Formula; Space group; Theory; Remark; Result
isoferroplatinum (FePt3); -; SevenNet-0 (machine-learned potential); not the ground state; "volume of the conventional unit cell 58.49 Å³; number of formula units Z 1"
Zr4AlC2; P63/mmc; DFT (r2SCAN); -; "volume of the conventional unit cell 243.2 Å³; number of formula units Z 2"
SnZnN2; #160; MACE-MPA-0 (machine-learned potential); -; "volume of the conventional unit cell (hexagonal axes) 169.2 Å³; number of formula units Z 3"
Sn2LaLiO6; #121; MACE-MPA-0 (machine-learned potential); -; volume of the conventional unit cell (20 atoms) 260.9 Å³
In2Au3; #70; PET-MAD-S 1.6 (machine-learned potential); -; volume of the conventional unit cell (Z = 8) 851.5 Å³
NiPd9Sb2; #123; PET-OMat-S (machine-learned potential); -; "volume of the conventional unit cell 190.1 Å³; number of formula units Z 1; volume per atom 15.84 Å³"
Rh2Ta; #12; MACE-MPA-0 (machine-learned potential); -; "volume of the conventional unit cell (6 atoms) 92.47 Å³; volume per atom 15.41 Å³"
Ge5Si3; #156; Tersoff (force field); -; "volume of the conventional unit cell 345.6 Å³; number of formula units Z 2; volume per atom 21.60 Å³"
VNbB8; #12; HISS; -; volume of the conventional unit cell (Z = 2) 166.1 Å³
ordered Hf0.5Zr0.5Hg; #99; WC; -; volume of the conventional unit cell (4 atoms) 84.17 Å³
Pt3MnBa2; #194; r2SCAN+rVV10; -; "volume of the conventional unit cell 259.1 Å³; number of atoms in the cell 12"
NiBa2B6O12; #148; PBE+U; -; "volume of the conventional unit cell (hexagonal axes) 740.2 Å³; number of atoms in the cell 63"
In3Ga2AlAs6; C222; DFT (r2SCAN); -; "volume of the conventional unit cell 612.4 Å³; number of formula units Z 2"
cotunnite-type BaH2; -; HSEsol; -; "volume of the conventional unit cell 213.1 Å³; number of atoms in the cell 12"
rock-salt ZrN; #225; DFT (LDA); -; "volume of the conventional unit cell 91.77 Å³; number of atoms in the cell 8"
Cu4NiMn5; #156; SevenNet-0 (machine-learned potential); not the ground state; volume of the conventional unit cell (Z = 1) 114.3 Å³
Nb3Hf5N8; #10; PET-OMAD-S (machine-learned potential); -; volume of the conventional unit cell (Z = 1) 177.4 Å³
ordered Na2Cd0.5Zn0.5Si2O6; #5; DFT (r2SCAN); -; "volume of the conventional unit cell 581.2 Å³; number of atoms in the cell 44"
YAgRbF5; #15; DFT (r2SCAN); -; "volume of the conventional unit cell (Z = 4) 601.6 Å³; volume per atom 18.80 Å³"
Nb2Co4Al3; P-3m1; r2SCAN+rVV10; -; "volume of the conventional unit cell (Z = 1) 120.0 Å³; volume per atom 13.34 Å³"
Nb4AsP3; #5; DFT (LDA); -; "volume of the conventional unit cell 252.6 Å³; number of formula units Z 2"
NiSrOS; #47; revPBE; -; "volume of the conventional unit cell 75.77 Å³; number of atoms in the cell 4"
Ti2ScTlS6; #25; PET-OMat-S (machine-learned potential); -; volume of the conventional unit cell (10 atoms) 224.8 Å³
Al8MgLa3; #160; DFT (r2SCAN); -; "volume of the conventional unit cell (hexagonal axes) 776.9 Å³; number of atoms in the cell 36"